V3WIr6 [P21/m] / r²SCAN / unit-cell volume 280.4 Å³ / number of formula units Z 2
AcFe2Ge2 [I4/mmm] / GGA-PBEsol / unit cell volume 176.6 Å³ / number of formula units Z 2
BiIn [P6$_{3}$/mmc] / r²SCAN / unit cell volume 124.0 Å³ / number of atoms in the cell 4
CsB$_{3}$O$_{5}$ [P2$_{1}$2$_{1}$2$_{1}$] / r²SCAN / volume of the unit cell 492.1 Å³ / number of formula units Z 4 / volume per atom 13.67 Å³
FeMgCaTe$_{3}$ [P2$_{1}$/m] / r²SCAN / cell volume (Z = 10) 1860 Å³
tetragonal SrAg$_{2}$GeSi [I4mm] / GGA-PBEsol / cell volume (10 atoms) 201.6 Å³
CoNiAgO$_{4}$ [P2/m] / r²SCAN / unit cell volume (Z = 1) 82.18 Å³
B8 BaO / rigid-ion Morse (force field) / volume of the conventional unit cell (Z = 2) 83.55 Å³